Simulation summary

According to HSE06, a cobalt interstitial defect in non-crystalline Si–N–O (36.4 at.% Si, 18.2 at.% N and 45.5 at.% O) (remark: this method failed its lab check in oxides; a learned potential made the glass; HSE06 spreads holes too much in silica) has a CTL standard deviation across sites, (+2/+1), relative to E_VBM of 0.33 eV and a CTL standard deviation across sites, (+1/0), relative to E_VBM of 0.98 eV.
According to HSE06, a chlorine interstitial defect in non-crystalline Ta–O (28.6 at.% Ta and 71.4 at.% O) (remark: this method failed its lab check; a learned potential made the glass) has a CTL standard deviation across sites, (+1/0), relative to E_VBM of 0.33 eV, a CTL standard deviation across sites, (0/-1), relative to E_VBM of 0.25 eV and a CTL standard deviation across sites, (+1/-1), relative to E_VBM of 0.18 eV.
At the HSE06 level, aluminum-site boron in non-crystalline Al–N (50 at.% Al and 50 at.% N) (remark: this method failed its lab check in oxides; a learned potential made the glass; the carrier often lies away from the defect) shows a CTL standard deviation across sites, (+1/0), relative to E_VBM of 0.09 eV and a CTL standard deviation across sites, (0/-1), relative to E_VBM of 0.22 eV.
According to HSE06, a nitrogen interstitial defect in non-crystalline Ge–O (33.3 at.% Ge and 66.7 at.% O) (remark: this method failed its lab check; a learned potential made the glass) has a CTL standard deviation across sites, (+1/0), relative to E_VBM of 0.26 eV and a CTL standard deviation across sites, (0/-1), relative to E_VBM of 0.36 eV.
According to HSE06, electrons trapped by the film itself in amorphous TiO2 (remark: this method failed its lab check; a learned potential made the glass) has a CTL standard deviation across sites, (0/-1), relative to E_VBM of 0.08 eV and a CTL standard deviation across sites, (0/-2), relative to E_VBM of 0.10 eV.
According to HSE06, tellurium-site nickel in non-crystalline Te–O (33.3 at.% Te and 66.7 at.% O) (remark: this method failed its lab check; a learned potential made the glass; the carrier often lies away from the defect) has a CTL standard deviation across sites, (+1/0), relative to E_VBM of 0.36 eV, a CTL standard deviation across sites, (0/-1), relative to E_VBM of 0.48 eV, a CTL standard deviation across sites, (-2/-3), relative to E_VBM of 0.30 eV and a CTL standard deviation across sites, (0/-2), relative to E_VBM of 0.16 eV.
According to HSE06, Mo on La's site in amorphous La2O3 (remark: this method failed its lab check; a learned potential made the glass) has a CTL standard deviation across sites, (+3/+2), relative to E_VBM of 0.14 eV, a CTL standard deviation across sites, (+2/+1), relative to E_VBM of 0.12 eV, a CTL standard deviation across sites, (+1/0), relative to E_VBM of 0.23 eV, a CTL standard deviation across sites, (0/-1), relative to E_VBM of 0.43 eV and a CTL standard deviation across sites, (+1/-1), relative to E_VBM of 0.18 eV.
At the HSE06 level, silicon-site sulfur in non-crystalline silicon-nitrogen (42.9 at.% Si and 57.1 at.% N) (remark: this method failed its lab check in oxides; a learned potential made the glass) shows a CTL standard deviation across sites, (+2/+1), relative to E_VBM of 0.44 eV, a CTL standard deviation across sites, (+1/0), relative to E_VBM of 0.41 eV, a CTL standard deviation across sites, (0/-1), relative to E_VBM of 0.18 eV and a CTL standard deviation across sites, (+2/0), relative to E_VBM of 0.38 eV.
At the HSE06 level, silicon-site tin in non-crystalline Si–O (33.3 at.% Si and 66.7 at.% O) (remark: this method failed its lab check; a learned potential made the glass; HSE06 spreads holes too much in silica) shows a CTL standard deviation across sites, (+1/0), relative to E_VBM of 0.28 eV, a CTL standard deviation across sites, (0/-1), relative to E_VBM of 0.17 eV, a CTL standard deviation across sites, (-1/-2), relative to E_VBM of 0.42 eV and a CTL standard deviation across sites, (0/-2), relative to E_VBM of 0.22 eV.
At the HSE06 level, silicon-site niobium in non-crystalline Hf–Si–O (16.7 at.% Hf, 16.7 at.% Si and 66.7 at.% O) (remark: this method failed its lab check; a learned potential made the glass) shows a CTL standard deviation across sites, (+1/0), relative to E_VBM of 0.16 eV and a CTL standard deviation across sites, (0/-1), relative to E_VBM of 0.37 eV.
At the HSE06 level, a lithium interstitial defect in non-crystalline Sc–O (40 at.% Sc and 60 at.% O) (remark: this method failed its lab check; a learned potential made the glass; the carrier often lies away from the defect) shows a CTL standard deviation across sites, (+1/0), relative to E_VBM of 0.07 eV.
According to HSE06, interstitial Cu in amorphous InGaZnO4 (remark: this method failed its lab check; a learned potential made the glass) has a CTL standard deviation across sites, (+3/+2), relative to E_VBM of 0.36 eV and a CTL standard deviation across sites, (+2/+1), relative to E_VBM of 0.23 eV.
At the HSE06 level, hafnium-site yttrium in non-crystalline Al–Hf–O (25 at.% Al, 12.5 at.% Hf and 62.5 at.% O) (remark: this method failed its lab check; a learned potential made the glass) shows a CTL standard deviation across sites, (0/-1), relative to E_VBM of 0.19 eV.
At the HSE06 level, aluminum-site silicon in non-crystalline La–Al–O (20 at.% La, 20 at.% Al and 60 at.% O) (remark: this method failed its lab check; a learned potential made the glass; the carrier often lies away from the defect) shows a CTL standard deviation across sites, (+1/0), relative to E_VBM of 0.19 eV and a CTL standard deviation across sites, (0/-1), relative to E_VBM of 0.51 eV.
At the HSE06 level, interstitial aluminum in non-crystalline Al–O (40 at.% Al and 60 at.% O) (remark: this method failed its lab check; a learned potential made the glass) shows a CTL standard deviation across sites, (+3/+2), relative to E_VBM of 0.25 eV, a CTL standard deviation across sites, (+2/+1), relative to E_VBM of 0.30 eV and a CTL standard deviation across sites, (+3/+1), relative to E_VBM of 0.13 eV.
According to HSE06, holes trapped by the film itself in amorphous ZnSnO3 (remark: this method failed its lab check; a learned potential made the glass) has a CTL standard deviation across sites, (+2/+1), relative to E_VBM of 0.49 eV, a CTL standard deviation across sites, (+1/0), relative to E_VBM of 0.16 eV and a CTL standard deviation across sites, (+2/0), relative to E_VBM of 0.30 eV.
According to HSE06, holes trapped by the film itself in non-crystalline Y–O (40 at.% Y and 60 at.% O) (remark: this method failed its lab check; a learned potential made the glass) has a CTL standard deviation across sites, (+2/+1), relative to E_VBM of 0.33 eV, a CTL standard deviation across sites, (+1/0), relative to E_VBM of 0.12 eV and a CTL standard deviation across sites, (+2/0), relative to E_VBM of 0.23 eV.
According to HSE06, a carbon interstitial defect in non-crystalline Hf–Si–N–O (18.2 at.% Hf, 18.2 at.% Si, 18.2 at.% N and 45.5 at.% O) (remark: this method failed its lab check in oxides; a learned potential made the glass; often metastable) has a CTL standard deviation across sites, (-2/-3), relative to E_VBM of 0.50 eV and a CTL standard deviation across sites, (+1/-1), relative to E_VBM of 0.28 eV.
At the HSE06 level, hafnium-site lead in non-crystalline La–Hf–O (18.2 at.% La, 18.2 at.% Hf and 63.6 at.% O) (remark: this method failed its lab check; a learned potential made the glass) shows a CTL standard deviation across sites, (0/-1), relative to E_VBM of 0.39 eV, a CTL standard deviation across sites, (-1/-2), relative to E_VBM of 0.45 eV and a CTL standard deviation across sites, (0/-2), relative to E_VBM of 0.26 eV.